## C6H4Cl3CsN2O3 [P21/m], (110) surface, ending in half a plane of H over 2 H, N, O, half a plane of H and OCl, from the bulk band edges
HSE06 results
surface electron affinity: 1.28 eV

## Ruddlesden-Popper SrSm<sub>2</sub>Al<sub>2</sub>O<sub>7</sub>, at 600 K
r2SCAN results
median free path (heat carriers): 3.5 nm
median speed (heat carriers): 3.5 km/s
median lifetime (heat carriers): 1.4 ps

## WMoIrCo [Pmmm]
SevenNet-l3i5 (machine-learned potential) results
formation energy: -0.12 eV/atom

## KNaTl<sub>2</sub>Br<sub>8</sub> [I-4]
r²SCAN+rVV10 results
calculated least direct gap: 1.80 eV
calculated band gap with spin-orbit coupling: 1.72 eV

## Sr<sub>2</sub>CaO<sub>3</sub> [P-3m1]
DD-RSH-CAM results
calculated smallest direct gap: 6.533 eV

## Mg<sub>4</sub>STe<sub>3</sub> [Cm], +2% biaxial strain in the (001) plane
HSE06 results
calculated smallest direct gap: 2.633 eV

## ZrSnS<sub>4</sub> [Cm], 2D sheet, 1 layer
HSE06+D3 results
cleavage energy: 0.22 J/m2

## TiVCoAl [F-43m]
r2SCAN results
bulk over shear modulus: 1.48
longitudinal sound speed: 7.20 km/s
transverse sound speed: 4.29 km/s
mean sound speed: 4.75 km/s
Debye temperature: 593 K
minimum lattice thermal conductivity: 1.5 W/(m K)

## IrSbSe [P2<sub>1</sub>/c]
r2SCAN results
bulk over shear modulus: 1.71
longitudinal sound speed: 4.83 km/s
transverse sound speed: 2.77 km/s
mean sound speed: 3.07 km/s
Debye temperature: 332 K
minimum lattice thermal conductivity: 0.76 W/(m K)

## tetragonal germanium dioxide, +4.5% shear strain between [001] and [100]
rigid-ion Morse (force field) results
lowest optical phonon at the zone centre (negative if imaginary): 207.2 cm⁻¹

## La<sub>3</sub>Ga<sub>2</sub>AlO<sub>9</sub> [P-3m1]
HSE06 results
calculated band gap: 4.76 eV

## CsKBi<sub>2</sub>O<sub>4</sub> [C2]
SevenNet-0 (machine-learned potential) results
lowest optical phonon at the zone centre (negative if imaginary): -35.45 cm⁻¹

## Te<sub>45</sub>Se<sub>40</sub>Ge<sub>15</sub> glass
r²SCAN+rVV10 results
remark: a learned potential made the glass; this method failed its lab check; its conductivities tend to be low
Allen-Feldman thermal conductivity at 300 K: 0.127 W/(m K)
thermal diffusivity at 300 K: 0.106 mm²/s

## BaPdPtGe<sub>2</sub> [I-4m2]
r2SCAN results
mean Bader basin volume (Ba): 26.3 Å³
mean Bader basin volume (Pd): 20.4 Å³
mean Bader basin volume (Pt): 24.1 Å³
mean Bader basin volume (Ge): 20.6 Å³

## Ag<sub>2</sub>Ga<sub>2</sub>Sn [C2/m]
r2SCAN results
field gradient Vzz (Ag): -4.64 ×10²¹ V/m²
field gradient's asymmetry (Ag): 0.32
field gradient Vzz (Ga): -5.78 ×10²¹ V/m²
field gradient's asymmetry (Ga): 0.70
quadrupole coupling size (Ga): 23.9 MHz
highest NQR line (Ga): 12.9 MHz

## LaPd<sub>2</sub>Bi [P6<sub>3</sub>/mmc]
r2SCAN results
nearest neighbours (Pd–Bi): 2.87 Å
nearest neighbours (La–Pd): 3.12 Å

## ThNiHg [Cmcm]
r2SCAN results
density: 12.53 g/cm³
energy above competing phases: -46 meV/atom
cohesive energy: 4.12 eV/atom
states at Fermi level: 0.54 per eV per atom

## CuSbF<sub>6</sub> (copper(I) hexafluoroantimonate) [Fm-3m]
HSE06 results
calculated least direct gap: 0.48 eV

## WSe<sub>6</sub>ICl<sub>6</sub> [P-1]
r²SCAN+U+rVV10 results
remark: without LO-TO splitting
highest zone-center phonon frequency: 374 cm-1

## antifluorite magnesium silicide, -1.5% biaxial strain in the (110) plane
PET-OMAD-S (machine-learned potential) results
lowest optical phonon at the zone centre (negative if imaginary): 258.4 cm⁻¹

## bilayer NbSe<sub>2</sub>I<sub>2</sub>
r²SCAN+rVV10 results
remark: this method failed a lab check: work of separation
work of separation: 0.22 J/m²

## BaGe<sub>2</sub>S<sub>5</sub> [Fd-3m]
r²SCAN+rVV10 and r²SCAN results
mean electronic permittivity: 4.73

## Sc6RuIn5 [Cmmm]
r2SCAN results
unscreened plasma energy of free electrons: 2.00 eV
least unscreened plasma energy over polarisations: 1.83 eV
lowest plasmon: 12.95 eV
sunlight absorbed by an opaque piece: 44 %
daylight through a 10 nm film: 24 %
width of hyperbolic range: 0.00 eV

## Sn<sub>3</sub>Si<sub>2</sub> [Imm2], +0.5% uniaxial strain along [010]
HSE06 results
energy relative to the unstrained cell: 0.217 meV/atom
uniaxial stress, positive in tension: 0.490 GPa

## La2Pd6Sb [C2/m]
r2SCAN results
unscreened plasma energy of free electrons: 2.89 eV
least unscreened plasma energy over polarisations: 2.57 eV
lowest plasmon: 10.39 eV
sunlight absorbed by an opaque piece: 47 %
daylight through a 10 nm film: 30 %
width of hyperbolic range: 0.00 eV

## Zr<sub>2</sub>TiN [Immm]
r2SCAN results
phonon-limited resistivity at 300 K along the best direction in r2SCAN, with any correction for spin-orbit coupling: 21.87 μΩ cm

## Ba<sub>3</sub>Sb [Pnma]
r²SCAN+rVV10 results
calculated band gap: 0.00 eV

## SnGeSi6 [P3m1]
AM05 results
remark: doubtful: it includes the strain energy of another functional's geometry
formation energy: 0.09 eV/atom

## Cs<sub>2</sub>PbO<sub>3</sub> [Cmcm]
r2SCAN results
highest phonon frequency: 602 cm-1
highest longitudinal phonon frequency at gamma: 602 cm-1
mean phonon frequency: 198 cm-1
Debye temperature of the mean phonon frequency: 381 K
widest phonon gap: 49 cm-1
zero point energy: 36.9 meV/atom

## Zr<sub>4</sub>Co<sub>2</sub>In<sub>4</sub>Sn [P2/m]
r2SCAN results
formation energy: -0.41 eV/atom

## BiGeSbO<sub>6</sub> [P312]
r2SCAN results
shear modulus: 74.6 GPa
Young's modulus: 193 GPa
Poisson ratio: 0.30
density: 7.23 g/cm³
hydrostatic bulk modulus: 153 GPa
universal anisotropy index: 0.68

## Nd<sub>5</sub>CuBi<sub>3</sub> [P6<sub>3</sub>/mcm]
r²SCAN+rVV10 results
remark: 4f levels left out
calculated band gap with spin-orbit coupling: 0.00 eV